Calculated properties

With PBE, we obtain for Na$_{2}$Sn$_{2}$O$_{5}$ (P4/mmm) a conventional cell volume (9 atoms) of 128.0 Å³.
With r2SCAN+rVV10, we obtain for Te$_{2}$SeO$_{7}$ (Pmn2$_{1}$) a conventional cell volume (20 atoms) of 301.4 Å³ and a volume per atom of 15.07 Å³.
Calculations on Sr2CoSi2O7 (P-421m) with r2SCAN yield a conventional cell volume (24 atoms) of 332.4 Å³.
With PBE, we obtain for RuCoPtSi$_{6}$ (Fmm2) a conventional cell volume of 529.6 Å³ and a number of formula units Z of 4.
Calculations on VSn$_{3}$S$_{5}$Se$_{3}$ (Pm) with BEEF-vdW (remark: doubtful: it relaxed to a cell whose proportions differ from the given one's by over 8%) yield a conventional cell volume of 310.7 Å³ and a number of atoms in the cell of 12.
With mBEEF, we obtain for KAuTe (P6$_{3}$/mmc) a conventional cell volume of 189.8 Å³ and a number of formula units Z of 2.
Calculations on InAl3PSb3 (R3m) with PET-OMAD-S (machine-learned potential) yield a conventional cell volume (hexagonal axes) of 674.2 Å³, a number of formula units Z of 3 and a volume per atom of 28.09 Å³.
With r2SCAN, we obtain for Mn$_{3}$Ni$_{12}$In (P4/mmm) a conventional cell volume (Z = 1) of 184.8 Å³.